Calculated properties

MnVP4O14 [P1] by r²SCAN+U and HSE06 -> maximum e33 over all directions 0.34 C/m², largest longitudinal piezoelectric modulus d 3.7 pC/N, maximum shear piezoelectric charge constant 8.0 pC/N, hydrostatic d coefficient magnitude 3.1 pC/N, maximum g33 over all directions 49.7 mV m/N, maximum k_t² 1.6 %
Sr3O6P [Cmc21] by r²SCAN and HSE06 -> maximum e33 over all directions 0.52 C/m², largest longitudinal piezoelectric modulus d 4.6 pC/N, maximum shear piezoelectric charge constant 5.8 pC/N, hydrostatic d coefficient magnitude 6.5 pC/N, maximum g33 over all directions 47.3 mV m/N, maximum k_t² 2.2 %